DFT results

Crystal, Space group, Method, CIE L*, a* (CIELAB colour), b* value, Metric chroma C*_ab
TiNbTe4, #10, r2SCAN+rVV10, 65, -2, -1, 2
IrCu2Ga8, #12, r²SCAN, 85, 0.00, 0.00, 0.00
TbRu2CP, #63, r²SCAN, 75, 0.00, 0.00, 0.00
Sc6Zn5In, #71, r²SCAN, 76, 2, 3, 3
Y2Ni3CuSn4, P-4m2, r²SCAN, 71, 0.00, 0.00, 0.00
La4CoNi, P21/m, r²SCAN, 81, 0.00, 2, 2
MoCr3N, #221, r²SCAN, 81, 3, 2, 3
Nb3VC2P2, P3m1, r²SCAN, 76, 1, 2, 3